Calculated properties

| Formula | Symmetry | Theory | Result |
|---|---|---|---|
| PdSi2 | Fm-3m | r²SCAN | unit-cell volume (12 atoms) 191.8 Å³; volume per atom 15.98 Å³ |
| lanthanum silver oxysulfide | Cmme | r²SCAN | unit-cell volume (Z = 4) 314.6 Å³ |
| InGaP2 | P3m1 | revPBE0 | unit-cell volume (4 atoms) 92.89 Å³ |
| HfNbZnC | P-3m1 | HSE06 | unit-cell volume (8 atoms) 124.9 Å³; volume per atom 15.61 Å³ |
| Hf2NbO6 | P-3m1 | PBEsol | unit-cell volume (9 atoms) 93.65 Å³; volume per atom 10.41 Å³ |
| KBeSi | P-6m2 | r²SCAN | unit-cell volume (3 atoms) 71.16 Å³ |
| KSrMg2CoFe7O16 | P1 | HSE06 | unit-cell volume (28 atoms) 346.6 Å³; volume per atom 12.38 Å³ |
| TaWAu8 | Cmmm | r²SCAN | unit-cell volume (Z = 2) 344.6 Å³ |
| InLiO | P4/mmm | PBEsol | unit-cell volume 39.70 Å³; number of formula units Z 1 |
| SnSi3O8 | Pmm2 | rigid-ion Morse (force field) | unit-cell volume (24 atoms) 221.8 Å³; volume per atom 9.243 Å³ |
| Sc3TiAs4 | P63/mmc | r²SCAN | unit-cell volume 630.4 Å³; number of formula units Z 4 |
| Ti3In | I4/mmm | CHGNet 0.3.0 (machine-learned potential) | unit-cell volume 145.8 Å³; number of formula units Z 2; volume per atom 18.23 Å³ |
| HfTi2B4 | Immm | SCAN+rVV10 | unit-cell volume 143.3 Å³; number of formula units Z 2 |
| lead(II) sulfide | P63mc | revPBE | unit-cell volume 117.4 Å³; number of formula units Z 2 |
| AuCuS | Cmcm | SOGGA11 | unit-cell volume (Z = 4) 225.2 Å³; volume per atom 18.76 Å³ |
| B4P3Sb | Amm2 | r²SCAN | unit-cell volume (Z = 2) 211.0 Å³ |